Computed values

According to HSE06, YNi4Si (space group Cmmm) has a lowest optical phonon frequency at Γ (imaginary shown as negative) of 102.4 cm^-1.

According to PBEsol, ordered Ba0.5Ca0.5IrGe3 (space group Amm2) (pressurized to 12 GPa) has a lowest optical phonon frequency at Γ (imaginary shown as negative) of 78.33 cm^-1.

According to HSE12s, Ta3Mo5 (space group P4/mmm) has a lowest optical phonon frequency at Γ (imaginary shown as negative) of 59.79 cm^-1.

According to HSE06, Sc2AlN3 (space group I4/mmm) (uniaxially strained by +2.25% along [001], zero transverse strain) has a lowest optical phonon frequency at Γ (imaginary shown as negative) of 62.72 cm^-1.